Calculations on Ni7Pt4Zn2In3N2 [P4/mmm] with r2SCAN yield a bulk modulus of 192 GPa.
Calculations on W3TaS4Te4 [No. 6] with PET-OMat-S (machine-learned potential) (remark: doubtful: it includes the strain energy of another functional's geometry) yield an energy of formation of -0.47 eV per atom.
With r2SCAN, we obtain for Y2Zn2Te [P-6m2] a plasma frequency of 2.85 eV, a rms Fermi velocity of 3.59 ×10⁵ m/s, a resistivity times mean free path of 23.9 ×10⁻¹⁶ Ω m², a lowest plasma frequency of 2.04 eV, a highest plasma frequency of 3.18 eV and a resistivity times mean free path along best axis of 19.8 ×10⁻¹⁶ Ω m².
With r2SCAN, we obtain for RuCrVSi [No. 216] an interband ε2 (3 eV) of 30 and an interband ε2 (5 eV) of 12.